monoclinic Ag$_{3}$RbTe$_{2}$ (010) (C2/m, monoclinic), outermost layer Ag3RbTe2, subsurface Ag3RbTe2, from the bulk band edges
functional: HSE06
conduction band minimum below the vacuum level: 3.6 eV

orthorhombic PuRb$_{2}$Cl$_{5}$ (110) (Pnma, orthorhombic), outermost layer Cl, subsurface Cl, from the bulk band edges
functional: r2SCAN+rVV10
conduction band minimum below the vacuum level: 4.6 eV

tetragonal CdAg$_{2}$GeS$_{4}$ (103) (I$\bar{4}$2m, tetragonal), outermost layer Ag, subsurface S, from the bulk band edges
functional: r²SCAN
conduction band minimum below the vacuum level: 4.8 eV

Tl3PO4 (P63), (13-40) surface, ending in half a plane of Tl2O2 over 2 Tl, PO, 2 O, half a plane of Tl2O2 and 2 Tl, from the bulk band edges
functional: r²SCAN
conduction band minimum below the vacuum level: 2.3 eV

tetragonal TiCu$_{4}$S$_{4}$ (102) (I$\bar{4}$2m, tetragonal), outermost layer TiCu4S4, subsurface TiCu4S4, from the bulk band edges
functional: r²SCAN
conduction band minimum below the vacuum level: 3.6 eV

monoclinic Al$_{2}$Ge$_{2}$O$_{7}$ (100) (P2$_{1}$/c, monoclinic), outermost layer O, subsurface Al, from the bulk band edges
functional: HSE06
conduction band minimum below the vacuum level: 4.4 eV

monoclinic perovskite bismuth scandium oxide (110), outermost layer half a layer of Sc, subsurface O, from the bulk band edges
functional: r²SCAN
conduction band minimum below the vacuum level: 2.1 eV

tetragonal SnCd$_{3}$Se$_{4}$ (100) (I$\bar{4}$2m, tetragonal), film thickness 6.2 Å
functional: r²SCAN
conduction band minimum below the vacuum level: 5.0 eV